Calculated properties

| Formula | Symmetry | Theory | Average nearest-neighbor distance around Ca (CN = 16) [Å] |
|---|---|---|---|
| ordered Sr0.5Ca0.5Fe2As2 | Cmmm | GGA-PBEsol | 3.226 |